{"compound": "Ag2PdSe", "space_group": "Cmcm, No. 63", "method": "TPSS", "electronic density of states near the Fermi level (within about 0.4 eV) [states/eV per atom]": 0.176}